First-principles data

With BLYP+D3, we obtain for Mg2CdZnS4 [Cm, No. 8] a conventional cell volume of 368.2 Å³ and a number of atoms in the cell of 16.